Computed values

Task: estimate the r2SCAN result for rhombohedral ordered W0.125Mo0.875 (No. 166).
Answer: resistivity times mean free path along worst axis 8.03 ×10⁻¹⁶ Ω m²

Task: estimate the r2SCAN result for LaNi2 (P6/mmm).
Answer: resistivity times mean free path along worst axis 24.4 ×10⁻¹⁶ Ω m²

Q: What does r2SCAN give for tetragonal Sr2Pd4InSb3 (No. 115)?
A: The resistivity times mean free path along worst axis is 21.0 ×10⁻¹⁶ Ω m².

Q: What does r2SCAN+U give for monoclinic Ca2LaMn4AmO12 (No. 6)?
A: The resistivity times mean free path along worst axis is 43.7 ×10⁻¹⁶ Ω m² and the spin polarisation of current is 100 %.

Task: estimate the r2SCAN result for HfP2 (Pnma).
Answer: resistivity times mean free path along worst axis 108 ×10⁻¹⁶ Ω m²

Q: What does r2SCAN give for orthorhombic SrPd2Ga5 (No. 71)?
A: The resistivity times mean free path along worst axis is 21.9 ×10⁻¹⁶ Ω m².

Task: estimate the r2SCAN result for Sc3AgAl (Cmcm).
Answer: resistivity times mean free path along worst axis 37.6 ×10⁻¹⁶ Ω m² and spin polarisation of current -6 %

Task: estimate the r2SCAN result for hexagonal Y10Ge3Sb3 (No. 189).
Answer: resistivity times mean free path along worst axis 33.0 ×10⁻¹⁶ Ω m²